Calculations on the (001) surface of ThNiBN in P4/nmm with r2SCAN+rVV10 yield a surface energy σ of 1.34 J/m^2.